Calculated properties

According to r²SCAN+rVV10, non-crystalline Te$_{40}$Sb$_{37}$Ga$_{17}$Se$_{6}$ (remark: a learned potential made the glass) has a density of 5.66 g/cm³.
According to PBEsol with spin–orbit coupling, NaBi in P4/mmm has a phonon-limited resistivity at 300 K of 22 μΩ cm.
At the r²SCAN+rVV10 level, CsGdPo2 in R-3m shows a distance to the next valence band of its spin of 0.00 eV.
At the HSE06 level, an AlNiIrY<sub>2</sub>(100) slab in Imm2 (8.3 Å film) shows a calculated band gap of 0.0 eV.
At the HSE06 level, NiB4 in R-3m (-1% biaxial strain in the (0001) plane) shows a lowest optical phonon at the zone centre (negative if imaginary) of 290.2 cm⁻¹.
According to r²SCAN+rVV10, non-crystalline SiO$_{2}$-Al$_{2}$O$_{3}$-HfO$_{2}$ (molar ratio 45.5:19.8:34.7) (remark: a learned potential made the glass; this method failed its lab check; its conductivities tend to be low) has a Allen-Feldman thermal conductivity (600 K) of 0.953 W/(m K).
According to r²SCAN, Sc4Rh3Pt in R-3m has an interband ε2 (3 eV) of 6.0 and an interband ε2 (5 eV) of 13.
According to r²SCAN, Sc$_{12}$Fe$_{6}$Bi in Im$\bar{3}$, cubic has a site moments (Sc) of -0.20 μB and a site moments (Fe) of 1.98 μB.
According to r²SCAN+rVV10, the MgAl$_{2}$O$_{4}$ (100)/tetragonal BaTiO$_{3}$ (100) interface, lattice match 2 has a shortest distance across of 1.77 Å.
At the r²SCAN level, tau7-Fe$_{2}$Al$_{3}$Si$_{3}$ shows a plasma frequency of 1.90 eV, a rms Fermi velocity of 2.77 ×10⁵ m/s, a resistivity times mean free path of 41.9 ×10⁻¹⁶ Ω m², a lowest plasma frequency of 1.15 eV, a highest plasma frequency of 2.50 eV and a resistivity times mean free path along best axis of 27.2 ×10⁻¹⁶ Ω m².
At the r²SCAN level, YNiRuGa$_{2}$ in I$\bar{4}$m2, tetragonal shows a field gradient Vzz (Y) of -6.78 ×10²¹ V/m², a field gradient's asymmetry (Y) of 0.00, a field gradient Vzz (Ni) of 0.50 ×10²¹ V/m², a field gradient's asymmetry (Ni) of 0.00, a quadrupole coupling size (Ni) of 1.95 MHz and a highest NQR line (Ni) of 0.976 MHz.
According to r²SCAN+U, AcMgPuO$_{6}$ in P312, trigonal has a field gradient Vzz (Mg) of 0.24 ×10²¹ V/m², a field gradient's asymmetry (Mg) of 0.00, a quadrupole coupling size (Mg) of 1.14 MHz, a highest NQR line (Mg) of 0.343 MHz, a field gradient Vzz (Ac) of -20.9 ×10²¹ V/m² and a field gradient's asymmetry (Ac) of 0.00.
According to HSE06 with spin–orbit coupling, hole transport in Ca$_{2}$PtSnO$_{6}$ in P2$_{1}$/c, monoclinic has a Seebeck coefficient at 900 K (doping 1e+18 per cm³) of 740 μV/K, a Seebeck coefficient at 900 K (doping 1e+19 per cm³) of 541 μV/K, a Seebeck coefficient at 900 K (doping 1e+20 per cm³) of 345 μV/K and a Seebeck coefficient at 900 K (doping 1e+21 per cm³) of 158 μV/K.
At the r²SCAN level, FeCu$_{4}$Au$_{5}$ in P4/mmm, tetragonal shows a volume of 15 Å³ per atom.
At the r²SCAN+rVV10 level, GeAsSe in C2/m shows a calculated least direct gap slope with log volume of 0.67 eV and a hydrostatic bulk modulus of 23.7 GPa.
According to PBEsol, NiCuAl in Cmcm, orthorhombic ((010) plane strained biaxially by -1.2%) has a lowest optical phonon at the zone centre (negative if imaginary) of 93.77 cm⁻¹.
According to r²SCAN, CsOsO$_{3}$N in Pnma, orthorhombic has a gap slope with pressure of -56.2 meV/GPa, a calculated gap slope with log volume of 0.99 eV, a calculated least direct gap slope with log volume of 0.76 eV and a hydrostatic bulk modulus of 17.7 GPa.
At the r²SCAN+U+rVV10 level, PtVO$_{4}$ in I4$_{1}$md, tetragonal shows a bulk modulus of 269 GPa.
At the Boltzmann equation in PET-MAD, on a structure that the potential relaxed and DFT didn't level, K$_{4}$Sr$_{12}$Sn$_{7}$Bi$_{12}$ in P$\bar{4}$3n, cubic (temperature: 300) shows a share of the lattice thermal conductivity that is tunnelling between modes at 300 K by the Boltzmann equation in a learned potential of 53.76 %, a share of the heat-carrying phonons' scattering that is by four-phonon collisions at 300 K by the Boltzmann equation in a learned potential of 10.0 %, a free path beyond which half of the heat is carried at 300 K by the Boltzmann equation in a learned potential of 15.4 nm, a lattice thermal conductivity along a at 300 K by the Boltzmann equation in a learned potential of 0.23 W/(m K), a lattice thermal conductivity along b at 300 K by the Boltzmann equation in a learned potential of 0.23 W/(m K) and a lattice thermal conductivity along c at 300 K by the Boltzmann equation in a learned potential of 0.23 W/(m K).
At the r²SCAN with spin–orbit coupling level, electron transport in anti-PbCl2-type Cs$_{2}$S shows a highest power factor over relaxation time (with a coefficient of at least 100 microvolt per K, 300 K) of 3.7 ×10¹⁰ W/(m K² s).
At the r²SCAN level, Pd4GaAs in Pnma shows a field gradient Vzz (Ga) of 6.08 ×10²¹ V/m², a field gradient's asymmetry (Ga) of 0.34, a quadrupole coupling size (Ga) of 25.1 MHz, a highest NQR line (Ga) of 12.8 MHz, a field gradient Vzz (As) of -4.10 ×10²¹ V/m² and a field gradient's asymmetry (As) of 0.07.
At the HSE06 level, Ir at the Hf position (Ir$_{\mathrm{Hf}}$) in non-crystalline Hf$_{33.33}$O$_{66.67}$ (avg. over sites) (remark: this method missed its lab check; a learned potential made the glass) shows a vertical level above valence band (charge -1 to 0) of 1.44 eV, a vertical level below conduction band (charge -1 to 0) of 4.17 eV, a vertical level above valence band (charge -1 to -2) of 5.15 eV, a vertical level below conduction band (charge -1 to -2) of 0.43 eV, a vertical level above valence band (charge -2 to -1) of 2.11 eV and a vertical level below conduction band (charge -2 to -1) of 3.50 eV.
According to r²SCAN+D3(BJ)-ATM, Cs2TiI2Br4 in I4/mmm has a mean electronic relative permittivity of 4.119 and a long-wavelength refractive index (mean over directions) of 2.030.
According to HSE06 with spin–orbit coupling, holes in AgCu2TaS4 in P-42m has a Seebeck coefficient at 300 K (doping 1e+18 per cm³) of 561 μV/K, a Seebeck coefficient at 300 K (doping 1e+19 per cm³) of 366 μV/K, a Seebeck coefficient at 300 K (doping 1e+20 per cm³) of 188 μV/K and a Seebeck coefficient at 300 K (doping 1e+21 per cm³) of 62 μV/K.
According to GW (G0W0@HSE06), InAl3SbAs3 in P3m1 has a calculated smallest direct gap of 1.433 eV.
At the HSE06 level, S vacancy in Rb2AgNbS4 in Fddd (remark: further charges may be stable) shows a transition level above valence band (+1/0) of 1.17 eV and a transition level below conduction band (+1/0) of 1.97 eV.
At the PET-OMat-S (machine-learned potential) level, Ba$_{2}$NiHg in R3m, rhombohedral (constrained to the Ba$_{2}$NiZn lattice) shows a lowest optical phonon at the zone centre (negative if imaginary) of 57.19 cm⁻¹.
According to r²SCAN, ScNbO$_{4}$ in Pnc2, orthorhombic (remark: signs depend on the cell's orientation) has a second-harmonic coefficient (d32) of -3.61 pm/V, a second-harmonic coefficient (d33) of -3.23 pm/V and a second-harmonic coefficient (d31) of -2.35 pm/V.
At the MACE-MPA-0 (machine-learned potential) level, Li$_{2}$CuBiS$_{4}$ in I$\bar{4}$2m, tetragonal shows a volume of 22 Å³ per atom.
At the PET-OMat-S (machine-learned potential) level, MgCd5Pt4Au2 in I4/mmm shows a transverse speed of sound in a polycrystal of 1.636 km/s and an elastic Debye temperature of 209.6 K.
According to r²SCAN+rVV10, non-crystalline ZnO-Ga$_{2}$O$_{3}$-WO$_{3}$ (molar ratio 60.8:17:22.2) (remark: a learned potential made the glass) has a density of 5.817 g/cm³, a Young's modulus of 76.608 GPa, a mean coordination of the cations of 4.531, a mean bond length of 1.926 Å and a formation energy of -1.901 eV/atom.
According to r²SCAN with spin–orbit coupling, Mg$_{2}$MnF$_{6}$ in P4$_{2}$/mnm, tetragonal has a magnetic anisotropy constant of -0.0078 MJ/m³, a magnetic anisotropy energy of -0.0051 meV per magnetic atom and a spin magnetisation of 0.56 T.